Computed values

| Formula | Space group | Theory | p-type carrier mobility at 600 K computed with AMSET [cm2/V·s] | Seebeck coefficient calculated with AMSET at 600 K and a hole concentration of 10¹⁹ cm⁻³ [μV/K] | Hole mobility μh at 600 K along the second-highest-mobility axis (AMSET) [cm2/V·s] | Polar optical phonon scattering rate of holes in the pure crystal at 600 K [per ps] | Ratio of POP to total scattering rate for holes in the pristine crystal at T = 600 K [%] | AMSET electrical conductivity at 600 K for a hole concentration of 10¹⁹ cm⁻³ [S/cm] |
|---|---|---|---|---|---|---|---|---|
| Sn2SiTe6 | No. 15 | AMSET without the carriers' screening of phonons (r²SCAN's bands fitted to HSE06's, with spin-orbit coupling) | 14 | 325 | 11 | 125.9 | 82 | 18 |